DFT results

With WC, we obtain for orthorhombic W2TiTa in Pmmm a volume of the conventional unit cell of 64.61 Å³ and a number of atoms in the cell of 4.
Calculations on orthorhombic Al5Ir in Pmmm with HSE06 yield a conventional cell volume of 90.30 Å³, a number of atoms in the cell of 6 and a volume per atom of 15.05 Å³.
Calculations on MnFe2O4 in Fd-3m with PBEsol yield a unit cell volume (56 atoms) of 538.3 Å³.
With r2SCAN+U+rVV10, we obtain for FeNb2O7 in C2/c a unit cell volume (40 atoms) of 450.4 Å³ and a volume per atom of 11.26 Å³.